Within RPBE, MoPd7 (space group C2/m) is found to have an adsorption energy of H by RPBE of -0.38 eV, an adsorption energy of CO by RPBE of -1.50 eV and an adsorption energy of H less that of CO by RPBE of 1.12 eV.
The (001) surface of ScRu2Si2 (space group I4/mmm) was studied in RPBE, where its adsorption energy of H by RPBE equals -0.15 eV.
The (11-1) surface of AgMo2(PO4)3 (space group C2/c) was studied in RPBE, where its adsorption energy of H by RPBE equals -0.71 eV.
The (10-11) surface of IrPd3Sb4 (space group P-3m1) (slab: large) was studied in RPBE, where its adsorption energy of H by RPBE equals 0.34 eV, its adsorption energy of S by RPBE equals -0.17 eV and its adsorption energy of H less that of S by RPBE equals 0.51 eV.
Within RPBE, the (010) Hf3CuSi3 surface (space group C2/m, no. 12) (slab: large) is found to have an adsorption energy of H by RPBE of -0.926 eV.
Within RPBE, the (010) HfNbB3 surface (space group Cmcm, no. 63) (slab: large) is found to have an adsorption energy of H by RPBE of -0.87 eV, an adsorption energy of OH by RPBE of -1.682 eV and an adsorption energy of H less that of OH by RPBE of 0.81 eV.